Calculated properties

Sr3MnTi2O9 in P-3m1 by r2SCAN+U => net moment per formula unit 0.00 μB
Sr6TiMnSn2O14 in Amm2 by HSE06 (remark: another spin order may be lower) => magnetic moment 3.00 μB/formula unit
LiY2FeO6 in P21/c by r2SCAN+rVV10 => magnetic moment 0.00 μB/formula unit
Zr7Ge2As2Te6 in R-3m by PBE => net magnetic moment per formula unit 0.00 μB
Li4EuIn in I4/mmm by r2SCAN => net magnetic moment per formula unit 8.33 μB
FeCo5Ga2 in I4/mmm by r2SCAN+rVV10 => net magnetic moment 10.86 μB per formula unit
CdVO3 in Cmmm by LDA (remark: another spin order may be lower) => total spin moment 0.96 μB per formula unit
auricupride (Cu3Au) by PBE => net magnetic moment 0.00 μB per formula unit
MoMn2Al5 in I4/mmm by HSEsol (remark: another spin order may be lower) => magnetic moment 6.61 μB/formula unit
CoAs2 in P21/c by r2SCAN => magnetic moment per formula unit 0.00 μB
CaCrCoC2 in I-4m2 by PBEsol+SOC (remark: another spin order may be lower) => magnetic moment per formula unit 0.64 μB
Li2LaFe4As4 in I4/mmm by r2SCAN => net moment per formula unit 0.00 μB
Cs3Nb2OCl10 in I4/mmm by r2SCAN+rVV10 => net moment per formula unit 1.00 μB
ScFeAs in Pnma by r2SCAN => total spin moment 2.03 μB per formula unit
Mg3Ni2 in P-3m1 by r2SCAN => magnetic moment per formula unit 0.00 μB
MoVTe4 in P-6m2 by vdW-DF-cx => net moment 0.91 μB/formula unit